Calculated properties

Ni$_2$Al$_5$Te$_2$ (space group P$\bar{3}$m1) | r2SCAN+rVV10 | total spin moment 0.00 μB per formula unit
AcMg$_2$Bi$_2$ (space group P$\bar{3}$m1) | r2SCAN+rVV10 | total spin moment 0.00 μB per formula unit
Sc4Ni3Ga (space group R-3m) | r2SCAN | total spin moment 0.00 μB per formula unit
LiLuTe2 (space group R-3m) | r2SCAN+rVV10 | total spin moment 0.00 μB per formula unit
MgInZrN$_3$ (space group P2$_1$/m) | r2SCAN | total spin moment 0.00 μB per formula unit
NaPbF$_3$ (space group Pnma) | r2SCAN | total spin moment 0.00 μB per formula unit
GaAlSe2 (space group R3m) | HSE06+D3 | total spin moment 0.00 μB per formula unit
Na2CeCu2Te4 (space group C2/m) | r2SCAN+rVV10 | total spin moment 0.00 μB per formula unit
Gd(CN2)F (space group Cmcm) | r2SCAN | total spin moment 0.00 μB per formula unit
CaBiO$_2$I (space group Cmcm) | r2SCAN | total spin moment 0.00 μB per formula unit
M'-DyTaO$_4$ | r2SCANh (remark: not the ground state) | total spin moment 5.00 μB per formula unit
BaCaTiF7 (space group P21/c) | r2SCAN+U | total spin moment 1.0 μB per formula unit
CsRbCd$_2$Cl$_6$ (space group Pmn2$_1$) | r2SCAN+rVV10 | total spin moment 0.00 μB per formula unit
Mn2Pd5Au5 (space group C2/m) | r2SCAN | total spin moment 9.42 μB per formula unit
KSmS2 (space group R-3m) | PBEsol (remark: other calculations of this phase find no net moment) | total spin moment 5.0 μB per formula unit
L10 MnIr (space group P4/mmm) | r2SCAN | total spin moment 0.00 μB per formula unit